Computed values

DFT (r2SCAN) run on NdCuSi [P63/mmc] finished: density = 6.43 g/cm^3, decomposition energy ΔE_d (compound minus competing phases) = -43 meV per atom, electronic DOS g(E_F) = 0.42 per eV per atom
DFT-PBE run on L21 Co2NbAl finished: density = 7.45 g/cm^3, decomposition energy ΔE_d (compound minus competing phases) = -43 meV per atom, cohesion energy = 5.55 eV atom⁻¹, electronic DOS g(E_F) = 0.25 per eV per atom